First-principles data

Ir1 Li2 in P6/mmm was studied in r²SCAN+rVV10, where its ωp,a equals 2.94 eV, its plasma frequency for light polarized along b equals 2.94 eV, its unscreened plasma frequency along c equals 11.01 eV and its largest principal value of the plasma frequency tensor equals 11.01 eV.
Within r²SCAN+rVV10, Au1 Ge1 Te1 in P213 is found to have an ωp,a of 3.63 eV, a plasma frequency for light polarized along b of 3.63 eV, an unscreened plasma frequency along c of 3.63 eV and a largest principal value of the plasma frequency tensor of 3.63 eV.
Within r²SCAN+rVV10, Pt2 Te3 in R-3m is found to have an ωp,a of 4.08 eV, a plasma frequency for light polarized along b of 4.08 eV, an unscreened plasma frequency along c of 2.33 eV and a largest principal value of the plasma frequency tensor of 4.08 eV.
Within DFT-r2SCAN, Al1 S4 Y5 in I4/m is found to have an ωp,a of 3.45 eV, a plasma frequency for light polarized along b of 3.45 eV and an unscreened plasma frequency along c of 4.28 eV.